Simulation summary

CaNiIn2 (Cmcm) by r²SCAN → C11 114 GPa, C12 41.5 GPa, C13 57.8 GPa, C22 81.8 GPa, C23 41.0 GPa, C33 110 GPa